- sodium metasilicate (Cmc21): r²SCAN unit cell volume (24 atoms) 304.1 Å³
- lutetium tantalate (P-4m2): optB88-vdW unit cell volume (Z = 1) 67.33 Å³
- UTlO3 (Fd-3m): r²SCAN unit cell volume 1471 Å³, number of formula units Z 16, volume per atom 18.39 Å³
- ZrSc2GeO7 (Cmc21): SevenNet-0+D3(BJ) (machine-learned potential) unit cell volume (Z = 4) 522.4 Å³
- AlAgMoTi (Pmmm): PBEsol unit cell volume (Z = 1) 61.36 Å³, volume per atom 15.34 Å³
- NbTiB4 (P6/mmm): r²SCAN unit cell volume (6 atoms) 53.22 Å³
- Rh2RuCuZr8 (I4/mmm): r²SCAN unit cell volume 461.6 Å³, number of formula units Z 2
- Ba2SnRuO6 (P4/mmm): PBE (remark: doubtful) unit cell volume 141.8 Å³, number of formula units Z 1, volume per atom 14.18 Å³
- BiSbOSe2 (Cmc21): r²SCAN unit cell volume (Z = 4) 481.6 Å³, volume per atom 24.08 Å³
- Al3Ga2Ag2 (P-1): r²SCAN unit cell volume (Z = 1) 117.0 Å³
- PbCd3SeTe3 (P3m1): r2SCAN0 unit cell volume 285.1 Å³, number of formula units Z 1, volume per atom 35.63 Å³
- Ba2La12PdTe13 (R-3): r2SCAN+rVV10 unit cell volume (hexagonal axes) 2898 Å³, number of formula units Z 3
- GeTiO2Te (I4mm): MACE-MPA-0 (machine-learned potential) (remark: doubtful: it relaxed to a cell whose proportions differ from the given one's by over 8%) unit cell volume (Z = 2) 171.2 Å³
- AgTi2 (I4/mmm): LDA unit cell volume (Z = 2) 96.06 Å³, volume per atom 16.01 Å³
- C15 Pt2Na (Fd-3m): r²SCAN unit cell volume (24 atoms) 422.4 Å³
- BaPb2F6 (I4/mmm): r²SCAN unit cell volume 325.8 Å³, number of formula units Z 2, volume per atom 18.10 Å³